Calculated properties

ordered Hf0.5Zr1.5MoSi2 (No. 38), (001)-plane biaxial strain: +1%; hybrid DFT (HSE06); computed band-gap energy 0.00 eV
In2SiF6(001) surface (No. 69), outermost layer In, subsurface 2 F, from the bulk band edges; hybrid DFT (HSE06); surface electron affinity χ 2.48 eV
V4GaSi (vanadium gallium silicide) (No. 123); PET-MAD-S 1.6 (machine-learned potential); shear modulus (VRH average) 72.51 GPa; E_VRH 190.0 GPa; single-crystal elastic constant C11 215.5 GPa; single-crystal elastic constant C12 159.6 GPa; single-crystal elastic constant C13 121.3 GPa; single-crystal elastic constant C33 265.0 GPa
K2AgIrCl6 (potassium silver iridium chloride) (No. 164), [1-100] axis strained by +1%, remaining dimensions unchanged; Hartree-Fock; minimum optical phonon frequency ω_min at the Γ point (imaginary modes negative) -48.17 cm-1
La2Ga2Se (lanthanum gallium selenide) (No. 166); r2SCAN+rVV10; elastic constant C11 149 GPa; elastic constant C12 30.4 GPa; elastic constant C13 44.7 GPa; elastic constant C33 104 GPa; elastic constant C44 59.9 GPa; elastic constant C14 -22.2 GPa
YAl2Ge2 (yttrium aluminum germanide) (No. 164), (10-10)-oriented surface, outermost layer half a layer of Y, subsurface AlGe; DFT (r2SCAN); azimuthally averaged tensile surface stress 1.0 N/m
La2HfVN5 (lanthanum hafnium vanadium nitride) (No. 36); DFT (r2SCAN); formation energy -1.60 eV atom⁻¹
Sr10O(PO4)6 (P3); DFT (r2SCAN); nearest-neighbour bond length d(P–O) 1.54 Å; nearest-neighbour bond length d(Sr–O) 2.35 Å